Simulation summary

GeTe2Se2S6O18F6 (P-1, #2) by G0W0 with the Bethe-Salpeter equation (from r2SCAN) => calculated optical gap E_opt from G_0W_0 plus the Bethe-Salpeter equation 2.05 eV, lowest direct exciton energy (G0W0+BSE) 2.06 eV, calculated electron–hole binding energy counted in the optical gap E_opt 1.61 eV